[MACE-MPA-0 (machine-learned potential)] tetragonal Ir₄Fe₄Cr (I4/mmm) (remark: doubtful: the cell and its end members may not have kept one structure): mixing energy relative to Fe₅Ir₄ and Cr₅Ir₄ in the I4/mmm structure = -4.270 meV atom⁻¹